Within r²SCAN, orthorhombic AlZnON (Pca2₁, orthorhombic) is found to have a mean phonon frequency (Zn) of 176 cm-1, a mean phonon frequency (Al) of 448 cm-1, a mean phonon frequency (O) of 502 cm-1 and a mean phonon frequency (N) of 565 cm-1.